Computed values

We ran DFT-HSE06 on In1 S2 Sc1 (R3m, No. 160) (under an applied pressure of 1 GPa) and found that its cell length a is 3.707 Å, its c-axis lattice parameter is 22.50 Å, its theoretical density is 4.166 g/cm3, its average nearest-neighbor distance ⟨dNN⟩ is 2.712 Å, its minimum first-shell coordination distance d_min of In is 3.111 Å and its longest center-to-vertex distance in the In coordination polyhedron is 3.185 Å.

We ran DFT-HSE06 on CuNiGe3O8 (Cm) (-1.5% biaxial strain in the (100) plane) and found that its cell length a is 9.849 Å, its lattice parameter b is 5.573 Å, its c-axis lattice parameter is 4.843 Å, its theoretical density is 5.943 g/cm3, its average nearest-neighbor distance ⟨dNN⟩ is 1.871 Å and its minimum first-shell coordination distance d_min of O is 1.810 Å.